With r²SCAN, we obtain for Ir2AgSn4 [R-3m] a plasma frequency of 5.37 eV, an rms electron group velocity at EF of 7.66 ×10⁵ m/s, a ρ0λ product of 13.6 ×10⁻¹⁶ Ω m², a smallest principal plasma frequency of 2.91 eV, a Drude plasma energy (maximum over directions) of 6.25 eV and a ρ × λ (best axis) of 10.2 ×10⁻¹⁶ Ω m². Calculations on InSe (indium(II) selenide) [I4/mmm] with r²SCAN yield a plasma frequency of 0.65 eV, an rms electron group velocity at EF of 3.21 ×10⁵ m/s, a ρ0λ product of 400 ×10⁻¹⁶ Ω m², a smallest principal plasma frequency of 0.56 eV, a Drude plasma energy (maximum over directions) of 0.80 eV and a ρ × λ (best axis) of 286 ×10⁻¹⁶ Ω m². Calculations on CaHf4Pd5 [P4/mmm] with r²SCAN yield a plasma frequency of 4.50 eV, an rms electron group velocity at EF of 4.31 ×10⁵ m/s, a ρ0λ product of 11.0 ×10⁻¹⁶ Ω m², a smallest principal plasma frequency of 3.54 eV, a Drude plasma energy (maximum over directions) of 4.90 eV and a ρ × λ (best axis) of 9.53 ×10⁻¹⁶ Ω m². With r²SCAN, we obtain for Au4AlSn5 [C2/m] a plasma frequency of 5.49 eV, an rms electron group velocity at EF of 8.97 ×10⁵ m/s, a ρ0λ product of 15.6 ×10⁻¹⁶ Ω m², a smallest principal plasma frequency of 3.66 eV, a Drude plasma energy (maximum over directions) of 6.41 eV and a ρ × λ (best axis) of 11.8 ×10⁻¹⁶ Ω m². Calculations on Ca2La2Ir [P4/mmm] with r²SCAN yield a plasma frequency of 2.73 eV, an rms electron group velocity at EF of 3.74 ×10⁵ m/s, a ρ0λ product of 26.9 ×10⁻¹⁶ Ω m², a smallest principal plasma frequency of 2.49 eV, a Drude plasma energy (maximum over directions) of 2.85 eV and a ρ × λ (best axis) of 25.4 ×10⁻¹⁶ Ω m². With r²SCAN, we obtain for NiBi2 [C2/m] a plasma frequency of 4.14 eV, an rms electron group velocity at EF of 5.83 ×10⁵ m/s, a ρ0λ product of 17.6 ×10⁻¹⁶ Ω m², a smallest principal plasma frequency of 3.43 eV, a Drude plasma energy (maximum over directions) of 4.79 eV and a ρ × λ (best axis) of 13.0 ×10⁻¹⁶ Ω m². With r²SCAN, we obtain for Sr3RhIn3Sn2 [P-62m] a plasma frequency of 3.26 eV, an rms electron group velocity at EF of 3.89 ×10⁵ m/s, a ρ0λ product of 21.6 ×10⁻¹⁶ Ω m², a smallest principal plasma frequency of 2.64 eV, a Drude plasma energy (maximum over directions) of 3.53 eV and a ρ × λ (best axis) of 19.8 ×10⁻¹⁶ Ω m². With r²SCAN, we obtain for LaYAgAl [F-43m] a plasma frequency of 2.12 eV, an rms electron group velocity at EF of 2.20 ×10⁵ m/s and a ρ0λ product of 27.8 ×10⁻¹⁶ Ω m². With r²SCAN, we obtain for Ca2AgGa4Al3 [P-4m2] a plasma frequency of 4.57 eV, an rms electron group velocity at EF of 8.37 ×10⁵ m/s, a ρ0λ product of 20.6 ×10⁻¹⁶ Ω m², a smallest principal plasma frequency of 2.25 eV, a Drude plasma energy (maximum over directions) of 5.37 eV and a ρ × λ (best axis) of 15.2 ×10⁻¹⁶ Ω m². With r²SCAN, we obtain for Pd2GaAl2 [P-3m1] a plasma frequency of 5.96 eV, an rms electron group velocity at EF of 9.86 ×10⁵ m/s, a ρ0λ product of 14.3 ×10⁻¹⁶ Ω m², a smallest principal plasma frequency of 4.72 eV, a Drude plasma energy (maximum over directions) of 6.49 eV and a ρ × λ (best axis) of 12.2 ×10⁻¹⁶ Ω m². With r²SCAN, we obtain for LaRhAs [P63/mmc] a plasma frequency of 4.31 eV, an rms electron group velocity at EF of 3.90 ×10⁵ m/s, a ρ0λ product of 12.7 ×10⁻¹⁶ Ω m², a smallest principal plasma frequency of 2.58 eV, a Drude plasma energy (maximum over directions) of 4.96 eV and a ρ × λ (best axis) of 10.6 ×10⁻¹⁶ Ω m². Calculations on KV2TeO8 [C2/m] with r²SCAN yield a plasma frequency of 1.41 eV, an rms electron group velocity at EF of 2.50 ×10⁵ m/s, a ρ0λ product of 62.0 ×10⁻¹⁶ Ω m², a smallest principal plasma frequency of 0.19 eV, a Drude plasma energy (maximum over directions) of 2.31 eV and a ρ × λ (best axis) of 22.9 ×10⁻¹⁶ Ω m².